First-principles data

Q: What does r²SCAN give for NiMn<sub>2</sub>Se<sub>4</sub> (space group No. 227)?
A: The heat of formation is -0.66 eV per atom.

Task: estimate the r²SCAN result for MgAg<sub>2</sub>Zn<sub>2</sub> (space group No. 127).
Answer: real part ε<sub>1</sub> of the complex permittivity for 633 nm light -25 and imaginary part of the dielectric function at 633 nm 34

Q: What does r²SCAN give for fluorine substituting for oxygen complexed with hafnium substituting for silicon in alpha-quartz SiO<sub>2</sub> (space group No. 154)?
A: The metastable (1+/0) defect level above the top of the valence band is 4.88 eV and the metastable (0/1-) defect level above the top of the valence band is 3.72 eV.

Q: What does HSE06 + spin-orbit coupling give for n-type carriers in Bi<sub>2</sub>MoO<sub>6</sub> (space group No. 29)?
A: The Seebeck coefficient (1e+18 cm⁻³ doping, 900 K) is -722 μV K⁻¹, the Seebeck coefficient (1e+19 cm⁻³ doping, 900 K) is -524 μV K⁻¹, the Seebeck coefficient (1e+20 cm⁻³ doping, 900 K) is -327 μV K⁻¹ and the Seebeck coefficient (1e+21 cm⁻³ doping, 900 K) is -138 μV K⁻¹.